- orthorhombic Ca2RhIrSi2 (calcium rhodium iridium silicide) (space group Ibam): r2SCAN wavelength (dip in reflectance) 410 nm, reflectance (dip in reflectance) 31 %
- triclinic Li2SrMnCl8 (lithium strontium manganese chloride) (space group P-1): r2SCAN+U+rVV10 energy above hull 76 meV/atom, density 2.60 g/cm³
- monoclinic TiVZn intermetallic (space group P21/m): r2SCAN mean spins within spheres (V) 1.31 μB
- Cd2ZnO3 (space group Imm2), Li on Zn's site, in the growth that favours it most: r2SCAN with HSE06 band edges formation energy with Fermi level at valence band top (charge +1) 1.66 eV, formation energy with Fermi level at valence band top (charge -1) 2.14 eV